r2SCAN+rVV10 gives LiNbI6 (C2/m) a CBM effective mass of 1.20 m0.

DFT (r2SCAN) gives Hf5Al3 (P63/mcm, hexagonal) a mean Bader basin volume V_Bader of Hf of 18.6 Å3 and a mean Bader basin volume V_Bader of Al of 22.7 Å3.

r2SCAN with HSE06 band edges gives interstitial S (S_i) in KHfS2F (P21/m, monoclinic) a (2+/0) thermodynamic transition level above the valence band edge of 0.43 eV, a (2+/0) thermodynamic transition level below the conduction band edge of 2.32 eV, a (0/-) thermodynamic transition level above the valence band edge of 2.74 eV, a (0/-) thermodynamic transition level below the conduction band edge of 0.01 eV, a (-/2-) thermodynamic transition level above the valence band edge of 2.74 eV and a (-/2-) thermodynamic transition level below the conduction band edge of 0.01 eV.

r2SCAN+rVV10 predicts that strontium thiogallate (1 1 0) (Fddd, orthorhombic) has a γ_surf of 0.60 J m-2.

DFT (r2SCAN) gives a-Ta5Si2N3 (remark: a learned potential made the glass) a harmonic specific heat at 100 K of 0.109 kJ/(kg K), a harmonic specific heat at 150 K of 0.147 kJ/(kg K), a harmonic specific heat at 200 K of 0.173 kJ/(kg K), a harmonic specific heat at 250 K of 0.192 kJ/(kg K), a harmonic specific heat at 300 K of 0.205 kJ/(kg K) and a harmonic specific heat at 400 K of 0.221 kJ/(kg K).

TASK predicts that KGdTe2 (R-3m, rhombohedral) (+1.6% axial strain along [0001] at fixed cross-section) has a highest spin magnetic moment among all atomic sites of 6.785 μB.

DFT (r2SCAN) predicts that BaY2PdO5 (P4/mbm) has a mean Bader basin volume V_Bader of Ba of 22.1 Å3, a mean Bader basin volume V_Bader of Y of 12.0 Å3, a mean Bader basin volume V_Bader of Pd of 15.9 Å3 and a mean Bader basin volume V_Bader of O of 12.6 Å3.

DFT (r2SCAN) predicts that Mg6Cu2Ag (Immm, orthorhombic) has a DOS at the Fermi level of 0.28 per eV per atom.

DFT (r2SCAN) predicts that Ag3ClF4 (Cc, monoclinic) has a mean Bader charge on silver atoms of 1.04 e, a mean Bader charge on chlorine atoms of -0.44 e and a mean Bader charge on fluorine atoms of -0.67 e.

DFT-PBEsol gives Y6WO12 (R-3, rhombohedral) ((11-20) plane strained biaxially by +1.5%) a lowest Γ-point phonon frequency excluding acoustic modes (imaginary reported as negative) of 104.1 1/cm, an average ε∞ of 4.591 and a long-wavelength index of refraction (isotropic average) of 2.143.

r2SCAN shifted to the HSE06 gap gives lanthanum fluoride (Pnma, orthorhombic) a refractive index in the long-wavelength limit of 1.57, an ε∞ of 2.46, an optical constant n at 589 nm of 1.58, a birefringence in the long-wavelength limit of 0.023, a birefringence Δn at 589 nm of 0.024 and a νd of 100. When LaF3 (P-3c1) is measured, the refractive index is 1.6 (approximate).

DFT (r2SCAN) predicts that recoil-free γ-ray resonance absorption by tin-119 in La2Pt3Sn5 (Cmc21, orthorhombic) has a mean isomer shift δ with respect to CaSnO3 or SnO2 of 1.99 mm/s.